Simulation summary

1. SnPtSe [No. 198]: r2SCAN mass per unit volume 10.34 g/cm³, energy above the lowest-energy combination of other phases 7 meV/atom, E_coh per atom 4.46 eV atom⁻¹
2. NiCaGe₂ [No. 63]: r2SCAN mass per unit volume 5.56 g/cm³, energy above the lowest-energy combination of other phases -12 meV/atom, E_coh per atom 4.19 eV atom⁻¹, DOS at E_F 0.42 per eV per atom
3. iridium(VI) oxide [No. 167]: r2SCAN mass per unit volume 9.38 g/cm³, E_coh per atom 4.52 eV atom⁻¹, DOS at E_F 0.443 per eV per atom
4. Cr₂SeSBr₂ [No. 25]: r2SCAN+rVV10 mass per unit volume 4.53 g/cm³, energy above the lowest-energy combination of other phases 18 meV/atom, E_coh per atom 3.70 eV atom⁻¹
5. ScAuCs₂I₆ [No. 225]: r2SCAN+rVV10 mass per unit volume 5.25 g/cm³, energy above the lowest-energy combination of other phases 106 meV/atom, E_coh per atom 3.07 eV atom⁻¹
6. CaCu3Ti4O12 [Im-3]: r2SCAN mass per unit volume 5.06 g/cm³, energy above the lowest-energy combination of other phases 11 meV/atom, E_coh per atom 5.91 eV atom⁻¹
7. Mo₂FeMgO₈ [No. 12]: r2SCAN+U mass per unit volume 4.34 g/cm³, energy above the lowest-energy combination of other phases 15 meV/atom
8. ZnIrGe [No. 62]: r2SCAN mass per unit volume 12.40 g/cm³, E_coh per atom 4.37 eV atom⁻¹, DOS at E_F 0.195 per eV per atom
9. Sb2S3 [Cm]: r2SCAN+rVV10 mass per unit volume 3.99 g/cm³, energy above the lowest-energy combination of other phases 75 meV/atom, E_coh per atom 3.21 eV atom⁻¹; vs measured: Sb2S3 (Pnma): cohesive energy = 3.12 eV per atom (heats of formation); Sb2S3 (stibnite, Pnma): density = 4.63 g/cm³ (calculated from X-ray cell)
10. ordered Cs₀.₅K₀.₅TlCl₂ [No. 139]: r2SCAN mass per unit volume 5.01 g/cm³, energy above the lowest-energy combination of other phases 38 meV/atom, E_coh per atom 3.03 eV atom⁻¹
11. TiIn₂TeO₈ [No. 3]: r2SCAN mass per unit volume 6.30 g/cm³, energy above the lowest-energy combination of other phases 15 meV/atom, E_coh per atom 4.88 eV atom⁻¹
12. Ti₃Ba₄SiO₁₂ [No. 166]: r2SCAN mass per unit volume 5.78 g/cm³, energy above the lowest-energy combination of other phases 48 meV/atom, E_coh per atom 6.37 eV atom⁻¹